Calculated properties

According to DFT-PBE, Cu3Au2Ag3Sn4 (No. 10) has a unit cell volume of 233.6 Å³ and a number of atoms in the cell of 12. At the DFT (LDA) level, Rb2NbF4 (No. 139) shows a unit cell volume (Z = 2) of 238.1 Å³.